Calculated properties

Calculations on monoclinic LaY₂Lu₃N₆ in C2/m with PET-MAD-S 1.6 (machine-learned potential) yield a unit cell volume (24 atoms) of 348.3 Å³.